{"formula": "K2CdSiS3Te", "sg": "Cm", "xc": "r²SCAN", "lowest ω_opt(Γ) (< 0 if imaginary) [cm-1]": 43.25}
{"formula": "Sn(100) on a CuScS₂(112̄0) substrate", "xc": "r2SCAN+rVV10 with HSE06 band edges", "remark": "this method failed a lab check: a barrier's change between two metals on one substrate", "n-type barrier height [eV]": 0.73, "p-type barrier height [eV]": 1.12}
{"formula": "HfZr₂Ni₄Bi₄", "sg": "#121", "xc": "r²SCAN", "Bi 6s PDOS per atom integrated over occupied states": 1.7, "occupied Bi 6s band center relative to the valence band maximum [eV]": -11.25, "Bi 6p PDOS per atom integrated over occupied states": 3.7, "occupied Bi 6p band center relative to the valence band maximum [eV]": -3.00}
{"formula": "La2Au3Zn4Ge", "sg": "P-4m2", "xc": "r²SCAN", "La 5d PDOS per atom integrated over occupied states": 2.4, "band center ε_5d − EF of occupied La states [eV]": -2.44, "La 4f PDOS per atom integrated over occupied states": 0.2, "band center ε_4f − EF of occupied La states [eV]": -1.85, "Au 5d PDOS per atom integrated over occupied states": 9.7, "band center ε_5d − EF of occupied Au states [eV]": -4.98}